DFT results

When LiRhGa5 [P4/mmm] is calculated with r2SCAN, the imaginary part of the interband dielectric function at 3 eV is 14 and the imaginary part of the interband dielectric function at 5 eV is 7.0.
When Fe2MnCrN [P4/mmm] is calculated with r2SCAN, the imaginary part of the interband dielectric function at 3 eV is 13 and the imaginary part of the interband dielectric function at 5 eV is 7.9.
When AlAuBr5 [C2/c] is calculated with r²SCAN+rVV10, the imaginary part of the interband dielectric function at 3 eV is 0.55 and the imaginary part of the interband dielectric function at 5 eV is 0.97.
We ran r2SCAN on Zn7Cu5Hf [Imm2] and found that its imaginary part of the interband dielectric function at 0.5 eV is 170, its imaginary part of the interband dielectric function at 0.75 eV is 94, its imaginary part of the interband dielectric function at 1 eV is 47, its imaginary part of the interband dielectric function at 1.25 eV is 33, its imaginary part of the interband dielectric function at 1.5 eV is 24 and its imaginary part of the interband dielectric function at 2 eV is 14.
When Ga2ZnAg2Mg [P2_1/m] is calculated with r2SCAN, the imaginary part of the interband dielectric function at 0.5 eV is 86, the imaginary part of the interband dielectric function at 0.75 eV is 70, the imaginary part of the interband dielectric function at 1 eV is 50, the imaginary part of the interband dielectric function at 1.25 eV is 41, the imaginary part of the interband dielectric function at 1.5 eV is 42 and the imaginary part of the interband dielectric function at 2 eV is 28.
When Al2PtFe [Fm-3m] is calculated with r2SCAN, the imaginary part of the interband dielectric function at 3 eV is 7.7 and the imaginary part of the interband dielectric function at 5 eV is 8.1.
We ran r2SCAN on Sc6Cu5Si [Cmmm] and found that its imaginary part of the interband dielectric function at 3 eV is 9.5 and its imaginary part of the interband dielectric function at 5 eV is 11.
We ran r2SCAN on LaScGa2Al2 [P-3m1] and found that its imaginary part of the interband dielectric function at 3 eV is 15 and its imaginary part of the interband dielectric function at 5 eV is 9.6.
We ran r2SCAN on Ga4InPd [I4/mcm] and found that its imaginary part of the interband dielectric function at 3 eV is 16 and its imaginary part of the interband dielectric function at 5 eV is 5.1.
We ran r2SCAN on Pt6La2GeB [I4mm] and found that its imaginary part of the interband dielectric function at 0.5 eV is 24, its imaginary part of the interband dielectric function at 0.75 eV is 24, its imaginary part of the interband dielectric function at 1 eV is 31, its imaginary part of the interband dielectric function at 1.25 eV is 33, its imaginary part of the interband dielectric function at 1.5 eV is 33 and its imaginary part of the interband dielectric function at 2 eV is 21.
When Au5Sr2Ge [I4mm] is calculated with r2SCAN, the imaginary part of the interband dielectric function at 3 eV is 6.4 and the imaginary part of the interband dielectric function at 5 eV is 4.3.
When GaRh2CaSi [P4/nmm] is calculated with r2SCAN, the imaginary part of the interband dielectric function at 0.5 eV is 39, the imaginary part of the interband dielectric function at 0.75 eV is 68, the imaginary part of the interband dielectric function at 1 eV is 45, the imaginary part of the interband dielectric function at 1.25 eV is 30, the imaginary part of the interband dielectric function at 1.5 eV is 23 and the imaginary part of the interband dielectric function at 2 eV is 14.
When InY2La [Immm] is calculated with r2SCAN, the imaginary part of the interband dielectric function at 3 eV is 11 and the imaginary part of the interband dielectric function at 5 eV is 4.8.
When In2ScY [P4/mmm] is calculated with r2SCAN, the imaginary part of the interband dielectric function at 3 eV is 13 and the imaginary part of the interband dielectric function at 5 eV is 8.1.
We ran r2SCAN on NiCoP [P4/nmm] and found that its imaginary part of the interband dielectric function at 0.5 eV is 21, its imaginary part of the interband dielectric function at 0.75 eV is 31, its imaginary part of the interband dielectric function at 1 eV is 40, its imaginary part of the interband dielectric function at 1.25 eV is 37, its imaginary part of the interband dielectric function at 1.5 eV is 29 and its imaginary part of the interband dielectric function at 2 eV is 20.
We ran r2SCAN on SnInIrCa [Amm2] and found that its imaginary part of the interband dielectric function at 3 eV is 13 and its imaginary part of the interband dielectric function at 5 eV is 7.8.